DFT results

With DFT-HSE06, we obtain for Ta substituting for V in L10 VIr (P4/mmm) (1 in 16) a ΔE_sub of -0.53 eV.